Crystal & Space group & System & Functional & Result \\
\hline
Zr4CrZn3 & P4/mmm & - & r²SCAN & interband imaginary permittivity ε″ at 0.5 eV 43; interband imaginary permittivity ε″ at 0.75 eV 36; interband imaginary permittivity ε″ at 1 eV 35; interband imaginary permittivity ε″ at 1.25 eV 26; interband imaginary permittivity ε″ at 1.5 eV 25; interband imaginary permittivity ε″ at 2 eV 22 \\
PbCrO(BO$_{3}$) & Pnma & - & r²SCAN+U shifted to the HSE06 gap & static index of refraction (electronic only) 2.09; electronic part of the relative permittivity (ε$_{el}$) 4.37; RI at 589 nm 2.15; double refraction at long wavelengths 0.138; refractive-index anisotropy at 589 nm 0.162; Abbe number V$_{d}$ 24 \\
Na$_{2}$BiSbS$_{4}$ & P2/m & - & r²SCAN & V$_{zz}$ at the Bi nucleus 3.65 ×10²¹ V/m²; asymmetry parameter of the electric field gradient at Bi 0.10; absolute value of the nuclear quadrupole coupling constant of bismuth 37.2 MHz; highest zero-field quadrupole resonance frequency of the Bi nuclei 6.19 MHz; V$_{zz}$ at the Sb nucleus 1.49 ×10²¹ V/m²; asymmetry parameter of the electric field gradient at Sb 0.21 \\
Y2ScGaC & P4/mmm & - & r²SCAN & volume 21.2 Å3/atom \\
SrPbSe$_{2}$ & P4/mmm & - & r²SCAN+rVV10 shifted to the HSE06 gap & static index of refraction (electronic only) 3.14; electronic part of the relative permittivity (ε$_{el}$) 9.89; RI at 589 nm 4.05; double refraction at long wavelengths 0.057; refractive-index anisotropy at 589 nm 0.088; direct absorption edge (α = 1 μm⁻¹) 1.47 eV \\
barite (BaSO$_{4}$) & - & - & r²SCAN & second-order elastic constant C$_{33}$ 110 GPa; second-order elastic constant C$_{44}$ 6.9 GPa; second-order elastic constant C$_{66}$ 24.9 GPa \\
Li$_{3}$ScBi$_{2}$ & P$\bar{3}$m1 & - & GGA-PBEsol & calculated energy band gap 0.00 eV \\
Cd$_{2}$ZnSe$_{2}$S & Imm2 & - & HSE & calculated smallest valence-to-conduction band separation at the same k-point 1.76 eV; bandgap calculated with spin–orbit coupling (SOC) 1.69 eV \\
Sr3P & R-3m & - & r²SCAN+rVV10 & bare intraband plasma frequency ħω_p 1.83 eV; lowest of the three principal unscreened plasma energies 1.22 eV; lowest bulk plasmon energy 9.32 eV; total solar absorptance of an opaque surface 62 %; daylight transmittance of a 10 nm film 64 %; spectral width of the indefinite-permittivity range 0.00 eV \\
Rb$_{2}$ZnMnCl$_{6}$ & Fm$\bar{3}$m & - & HSE & calculated smallest valence-to-conduction band separation at the same k-point 3.47 eV \\
CaYAgSe$_{3}$ & P2$_{1}$/m & - & r²SCAN & average on-site IFC (Ag) 72 N/m; average on-site IFC (Ca) 47 N/m; average on-site IFC (Y) 116 N/m; average on-site IFC (Se) 89 N/m \\
R-3m NiCl2(0001) on P63/mmc WSe2(0001) & - & - & r²SCAN+rVV10 with HSE06 band edges & valence band offset (film relative to the substrate) -2.92 eV; conduction band offset (film relative to the substrate) -0.101 eV \\
Zr$_{2}$FeSi$_{2}$ & C2/m & (010) facet, 5.8 Å thin film & GGA-PBEsol & workfunction 4.14 eV \\
MgCu4Al3 & P4/mmm & - & r²SCAN & bare intraband plasma frequency ħω_p 6.93 eV; lowest bulk plasmon energy 15.56 eV; plasmonic quality factor −ε$_{1}$/ε$_{2}$ at 633 nm 0.30; total solar absorptance of an opaque surface 29 %; daylight transmittance of a 10 nm film 11 %; spectral width of the indefinite-permittivity range 0.00 eV \\
Cr$_{6}$Se$_{2}$S$_{7}$ & Pca2$_{1}$ & - & r²SCAN+rVV10 & K$_{0}$ 106 GPa \\
YZrAs & I4/mmm & - & LAK & average DOS within approximately ±0.4 eV of the Fermi level 0.804 states/eV per atom \\